First-principles data

We ran PET-OMat-S (machine-learned potential) on Mn3Ge [Pm-3m] and found that its volume of the unit cell (4 atoms) is 48.88 Å³ and its volume per atom is 12.22 Å³.

When Nb2WO6 [P42/mnm] is calculated with DFT (r2SCAN), the volume of the unit cell (18 atoms) is 207.9 Å³.

When Sc2Cu2In [P4/mbm] is calculated with DFT (r2SCAN), the volume of the unit cell (Z = 2) is 179.0 Å³ and the volume per atom is 17.90 Å³.

We ran DFT-PBEsol on Tl2SbBi [I-42d] and found that its volume of the unit cell (Z = 4) is 615.8 Å³.

When HfVF8 [Cccm] is calculated with r²SCAN+rVV10, the volume of the unit cell is 537.2 Å³ and the number of formula units Z is 4.

When MgCdSe2 [Pc] is calculated with DFT (r2SCAN), the volume of the unit cell is 211.3 Å³ and the number of formula units Z is 2.

We ran PET-MAD-S 1.6 (machine-learned potential) on Cs3KSe6 [Cm] and found that its volume of the unit cell is 748.8 Å³ and its number of atoms in the cell is 20.

We ran hybrid DFT (HSE06) on φ-AgIn2 and found that its volume of the unit cell is 272.1 Å³ and its number of atoms in the cell is 12.

When NaZn2GaTe4 [I-42m] is calculated with hybrid DFT (HSE06), the volume of the unit cell is 504.3 Å³ and the number of atoms in the cell is 16.

When In3AsSb2 [Imm2] is calculated with DFT-PBEsol, the volume of the unit cell (Z = 2) is 388.4 Å³.

When Ag8Ir8O27 [P-4m2] is calculated with DFT (r2SCAN), the volume of the unit cell (43 atoms) is 512.1 Å³.

We ran DFT (r2SCAN) on SrNiF6 [R-3m] and found that its volume of the unit cell (hexagonal axes) is 289.7 Å³ and its number of formula units Z is 3.

We ran DFT (r2SCAN) on Mg8Pt2Sn [C2/m] and found that its volume of the unit cell (22 atoms) is 440.4 Å³.

We ran DFT (r2SCAN) on SrV2O6 [Pbcn] and found that its volume of the unit cell (36 atoms) is 443.9 Å³.

When Sn3S [Pmm2] is calculated with DFT (LDA), the volume of the unit cell (4 atoms) is 102.9 Å³ and the volume per atom is 25.72 Å³.

We ran HSEsol on CaThTe2 [R3m] and found that its volume of the unit cell (hexagonal axes, 12 atoms) is 366.5 Å³.

When Mo3P [I-42m] is calculated with PET-OMat-S (machine-learned potential), the volume of the unit cell is 467.7 Å³, the number of formula units Z is 8 and the volume per atom is 14.62 Å³.

When TiVSi4 [F222] is calculated with DFT-PBE, the volume of the unit cell is 322.6 Å³ and the number of formula units Z is 4.

When TiGaSi [Cmcm] is calculated with DFT (r2SCAN), the volume of the unit cell (Z = 4) is 179.3 Å³.

When HfZrNi2 [Pmma] is calculated with DFT (r2SCAN), the volume of the unit cell is 130.1 Å³ and the number of atoms in the cell is 8.

We ran hybrid DFT (HSE06) on Cs3Tl(TeO3)2 [P-3] and found that its volume of the unit cell (12 atoms) is 313.8 Å³.

We ran r²SCAN+U on Ag3MnCl2F6 [C2/m] and found that its volume of the unit cell (Z = 2) is 378.2 Å³.

When Mn5Te6 [R-3] is calculated with DFT (r2SCAN) (remark: doubtful: it relaxed to a cell whose proportions differ from the given one's by over 8%), the volume of the unit cell (hexagonal axes) is 864.2 Å³, the number of atoms in the cell is 33 and the volume per atom is 26.19 Å³.

When Zr2CoPtCu2Sn2 [P-4m2] is calculated with HISS, the volume of the unit cell is 130.2 Å³ and the number of formula units Z is 1.